We ran r2SCAN meta-GGA on PdAuNiSn (space group P3m1) and found that its ρ(300 K) is 15.5 μΩ·cm.